Calculated properties

Ni₂PAs in C2/m, #12 / MACE-MPA-0 (machine-learned potential) / unit cell volume (16 atoms) 216.1 Å³ / volume per atom 13.51 Å³
LiHg₂TlSe₂S₂ in C2, #5 / MACE-MPA-0 (machine-learned potential) / unit cell volume 440.0 Å³ / number of atoms in the cell 16
NbMoGe₄ in P4/mmm, #123 / PBE / unit cell volume (6 atoms) 96.96 Å³
Sr₂RuSi in P4/nmm, #129 / r²SCAN / unit cell volume 260.8 Å³ / number of formula units Z 2 / volume per atom 32.60 Å³
anhydrite (CaSO4) in Cmcm / r²SCAN / unit cell volume (Z = 4) 304.6 Å³ / volume per atom 12.69 Å³
TiO₂ (anatase) / SevenNet-0+D3(BJ) (machine-learned potential) / unit cell volume (12 atoms) 138.2 Å³
Ge₃SeTe₂ in Pmmn, #59 / PBEsol / unit cell volume (12 atoms) 293.1 Å³
BaCaCuGaO₃S in P4/nmm, #129 / HSE06+D3 / unit cell volume 224.6 Å³ / number of formula units Z 2
IrPd2AgO6 in R3 / HSE06 / unit cell volume (hexagonal axes) 349.1 Å³ / number of formula units Z 3 / volume per atom 11.64 Å³
AgAu₂Pt in F4̄3m, #216 / r²SCAN / unit cell volume (Z = 4) 271.2 Å³
SrTeO₄ in R3̄m, #166 / PBEsol+U / unit cell volume (hexagonal axes, 18 atoms) 228.0 Å³ / volume per atom 12.67 Å³
LaSbO₄ in P2₁/c, #14 / r²SCAN / unit cell volume (Z = 4) 330.7 Å³
CeCoGeH in P4/nmm / r²SCAN / unit cell volume 122.9 Å³ / number of atoms in the cell 8
ScTiCu₂ in P4/mmm, #123 / PBE / unit cell volume (Z = 1) 63.76 Å³
Fe₆CoGe in R3m, #160 / r²SCAN / unit cell volume (hexagonal axes, 24 atoms) 281.5 Å³
Cu₂CdSnTe₂S₂ in Fmm2, #42 / PBEsol / unit cell volume 793.5 Å³ / number of atoms in the cell 32
Ga₂PAs in Cm, #8 / LDA / unit cell volume (24 atoms) 507.7 Å³ / volume per atom 21.16 Å³
TaWN₂ in Imm2, #44 / PBE / unit cell volume 84.94 Å³ / number of formula units Z 2
SnSi₇C₈ in Cm, #8 / PET-OMat-S+D3(BJ) (machine-learned potential) / unit cell volume (32 atoms) 349.3 Å³ / volume per atom 10.92 Å³
Pd₁₃Te₂ in C2/m, #12 / r²SCAN / unit cell volume 471.6 Å³ / number of formula units Z 2
AlInSb₂ in P4̄m2, #115 / LDA / unit cell volume 123.1 Å³ / number of formula units Z 1
Mo₃Au₂ in I4/mmm, #139 / HSE06 / unit cell volume 163.5 Å³ / number of formula units Z 2
CdZn₄O₂Te₃ in R3m, #160 / r²SCAN / unit cell volume (hexagonal axes, Z = 3) 670.8 Å³
Hf₃Ru₆In₂Ga in Immm, #71 / BEEF-vdW / unit cell volume (24 atoms) 396.8 Å³